First-principles data

We ran r2SCAN on copper iridium oxide (CuIrO₂) (R3̄m) and found that its cell volume (hexagonal axes, Z = 3) is 126.5 Å³.
We ran PBEsol on cesium cerium cadmium selenide (CsCeCdSe₃) (Cmcm) and found that its unit-cell volume (24 atoms) is 773.8 Å³ and its volume per atom is 32.24 Å³.
We ran HSE06 on KSbO₂ (C2/c) and found that its volume of the unit cell (16 atoms) is 312.1 Å³ and its volume per atom is 19.50 Å³.
We ran rigid-ion Morse (force field) on hexagonal gadolinium oxide and found that its cell volume V (Z = 1) is 74.34 Å³.
We ran PBE on hexagonal molybdenum phosphide and found that its cell volume is 29.07 Å³ and its number of formula units Z is 1.
We ran r²SCAN+rVV10 on Cs3Br3F (C2/m) and found that its unit-cell volume is 1106 Å³ and its number of atoms in the cell is 28.
When zirconium tungsten sulfide (ZrWS₄) (P2/m) is calculated with vdW-DF3-opt1, the volume of the unit cell is 115.4 Å³ and the number of atoms in the cell is 6.
When the W-Ru compound W₂Ru (I4/mmm) is calculated with r2SCAN, the unit cell volume (Z = 2) is 92.53 Å³.